Calculated properties

r2SCAN+rVV10 predicts that I41md NbAs(001) on Fm-3m TiN(100) has a contact potential difference of 1.45 eV.